Calculated properties

At the r²SCAN level, ScMgCuAu in F-43m, no. 216 shows an elastic constant C11 of 129 GPa, an elastic constant C12 of 82.4 GPa and an elastic constant C44 of 57.9 GPa. At the r²SCAN level, Sr3Cu2O4F2 in I4/mmm (remark: without LO-TO splitting) shows a highest-frequency Γ mode without LO–TO splitting of 574 1/cm. According to r²SCAN, Nd2MgTiO6 in P21/c (remark: 4f levels left out) has an energy above the convex hull of 0.0 meV atom⁻¹ and a crystallographic density Dx of 6.36 g cm⁻³. According to r²SCAN, CaB4O6F2 in P-1 (at 300 K) has a cubic anharmonic force as a percentage of the harmonic force at classical thermal displacements of 12. According to r²SCAN, Y2CmN3 in P-3m1, no. 164 has a zz component of the Y electric-field-gradient tensor in its principal axis system of 0.47 ×10²¹ V/m² and an EFG asymmetry parameter η at the Y site of 0.00. According to r2SCAN+rVV10, Cd14GeTe16 in P-42m, no. 111 has a K0 of 39 GPa. At the r²SCAN level, a (212) slab of HfNi2Pt in P4/mmm, no. 123 (non-spin-polarized) shows a surface energy of 2.3 J/m^2. At the r2SCAN+rVV10 level, the cubic SrTl (100)/trigonal BaSb2O6 (10-11) interface shows a minimum distance across the interface d_min of 2.30 angstrom and an interface dipole of -0.855 eV.